Simulation summary

[r2SCAN] BaCu2F8 in P-1: volume = 14 Å³/atom